Mg₂InAlS₄ in I-42m
functional: r2SCAN
calculated density: 2.84 g/cm3
crystal binding energy relative to isolated atoms: 3.85 eV atom⁻¹

NaMn₂F₆ in P2₁/c
functional: r2SCAN
calculated density: 3.63 g/cm3
ΔE vs. competing phases: 11 meV/atom
crystal binding energy relative to isolated atoms: 4.35 eV atom⁻¹
total DOS at the Fermi energy: 0.14 per eV per atom

D03 Cu₃Sn
functional: r2SCAN
calculated density: 9.13 g/cm3
ΔE vs. competing phases: 89 meV/atom
crystal binding energy relative to isolated atoms: 3.65 eV atom⁻¹
total DOS at the Fermi energy: 0.20 per eV per atom
measured: Cu3Sn (orthorhombic Cu3Ti type, Pmmn): density = 8.9 g/cm³

TaTe₂Br₆ in P-1
functional: r²SCAN+D4
calculated density: 5.01 g/cm3
ΔE vs. competing phases: 9 meV/atom

CsMgSb in P4/nmm
functional: PBE
calculated density: 4.11 g/cm3
ΔE vs. competing phases: -213 meV/atom
crystal binding energy relative to isolated atoms: 2.23 eV atom⁻¹

Cs₂CrCl₆ in I4/mmm
functional: r2SCAN
calculated density: 3.24 g/cm3
ΔE vs. competing phases: 34 meV/atom
crystal binding energy relative to isolated atoms: 3.15 eV atom⁻¹

U₄Ru₇Sb₆ in Im-3m
functional: PBE
calculated density: 11.89 g/cm3
ΔE vs. competing phases: 24 meV/atom
crystal binding energy relative to isolated atoms: 5.50 eV atom⁻¹
total DOS at the Fermi energy: 0.83 per eV per atom

calcium ferrate(IV) in P2₁/m
functional: r²SCAN+U
calculated density: 4.46 g/cm3
ΔE vs. competing phases: 81 meV/atom

Sr₃Ir₄Zn₈ in I4/mmm
functional: r²SCAN+rVV10
calculated density: 8.92 g/cm3
ΔE vs. competing phases: 75 meV/atom
crystal binding energy relative to isolated atoms: 3.58 eV atom⁻¹
total DOS at the Fermi energy: 0.36 per eV per atom

Mg₅NiB₂ in I4/mcm, nonmagnetic calculation
functional: r2SCAN
calculated density: 2.77 g/cm3
crystal binding energy relative to isolated atoms: 3.14 eV atom⁻¹
total DOS at the Fermi energy: 0.261 per eV per atom

alpha-HgS in P3121
functional: r2SCAN
calculated density: 7.62 g/cm3
ΔE vs. competing phases: -140 meV/atom
crystal binding energy relative to isolated atoms: 1.95 eV atom⁻¹
measured: density = 8.2 g/cm³ (cinnabar); HgS (F-43m): cohesive energy = 95 kcal/mol (four-coordinate structure)

Na₂PtHgBi₂ in I-42d, nonmagnetic calculation
functional: r2SCAN
calculated density: 9.00 g/cm3
crystal binding energy relative to isolated atoms: 2.45 eV atom⁻¹
total DOS at the Fermi energy: 0.39 per eV per atom

NaRuAsO₆ in C2
functional: r2SCAN
calculated density: 4.43 g/cm3
ΔE vs. competing phases: 68 meV/atom
crystal binding energy relative to isolated atoms: 4.27 eV atom⁻¹

ZrOsSi in Ima2
functional: r2SCAN
calculated density: 10.78 g/cm3
crystal binding energy relative to isolated atoms: 7.07 eV atom⁻¹
total DOS at the Fermi energy: 0.31 per eV per atom

LiCoMnO4 in Imma
functional: r²SCAN+U
calculated density: 4.73 g/cm3
ΔE vs. competing phases: -33 meV/atom

LiPrS₂ in I4₁/amd
functional: r2SCAN
calculated density: 3.80 g/cm3
ΔE vs. competing phases: 37 meV/atom